Within MACE-MPA-0 (machine-learned potential), TiVPd8 (P4/m) is found to have a bulk modulus B_0 of 165 GPa.